Rh5PtAl6 (space group Cmmm) was studied in r²SCAN, where its formation energy equals -1.13 eV per atom.
GaInMg5 (space group C2/c) was studied in r²SCAN, where its formation energy equals -0.04 eV per atom.
Within rev-vdW-DF2, ordered GeS0.8Se1.2 (space group C2/m) is found to have a formation energy of -0.20 eV per atom.
Within optPBE-vdW, BiSb3S4TeSe (space group Cm) is found to have a formation energy of -0.35 eV per atom.
Measurements on SnSe (Pnma) find a formation enthalpy of -88.7 kJ/mol (298.15 K). rock-salt SnSe (space group Fm-3m) was studied in r²SCAN+rVV10, where its formation energy equals -0.44 eV per atom.
Within rVV10, Ga5B3N7P (space group P3m1) is found to have a formation energy of -0.29 eV per atom.
Within r²SCAN+SOC, InZnZr2Sc8 (space group I4/mmm) is found to have a formation energy of -0.14 eV per atom.
In2Rh4NiFe (space group P4/mmm) was studied in r²SCAN, where its formation energy equals -0.28 eV per atom.